Simulation summary

| Compound | Symmetry | Method | Remark | Result |
|---|---|---|---|---|
| MgScRhSn | #216 | AM05 | - | unit cell volume (Z = 4) 290.5 Å³ |
| AcPa2Pt3P3 | #187 | DFT (r2SCAN) | - | unit-cell volume (Z = 1) 182.8 Å³ |
| LuMnNO | #123 | hybrid DFT (HSE06) | not the ground state | volume of the unit cell 49.46 Å³; number of atoms in the cell 4 |
| ZnNbF6 | #225 | DFT (r2SCAN) | - | unit cell volume 509.1 Å³; number of atoms in the cell 32; volume per atom 15.91 Å³ |
| HfZrO4 | #14 | DFT-PBE | - | volume of the unit cell 154.6 Å³; number of atoms in the cell 12 |
| SnCSi3 | #8 | PET-OMAD-S (machine-learned potential) | - | unit cell volume 354.1 Å³; number of formula units Z 4 |
| Li2MgH4 | #55 | DFT (r2SCAN) | - | cell volume V (14 atoms) 131.3 Å³ |
| In4B2Sb3As3 | #115 | BLYP | - | cell volume 346.1 Å³; number of formula units Z 1 |
| Ag2Al | #11 | HISS | - | cell volume V 100.9 Å³; number of formula units Z 2; volume per atom 16.81 Å³ |
| YZrSbO6 | #162 | MACE-MPA-0 (machine-learned potential) | - | cell volume (18 atoms) 252.8 Å³ |
| SrCr2O7 | #137 | DFT (r2SCAN) | - | volume of the conventional unit cell 1194 Å³; number of atoms in the cell 80 |
| Cd3Mg2Se4Te | #44 | DFT (r2SCAN) | - | unit cell volume 578.7 Å³; number of atoms in the cell 20 |
| YPd2Zn | #51 | DFT (r2SCAN) | - | cell volume V 150.6 Å³; number of formula units Z 2; volume per atom 18.82 Å³ |
| SeO2 | #1 | r2SCAN+D3(BJ) | - | unit cell volume (Z = 2) 94.28 Å³ |
| MoGa2 | P6222 | DFT (r2SCAN) | - | conventional cell volume (Z = 6) 322.3 Å³ |
| RuSi2 | Fm-3m | CHGNet 0.3.0 (machine-learned potential) | - | unit cell volume 189.0 Å³; number of atoms in the cell 12 |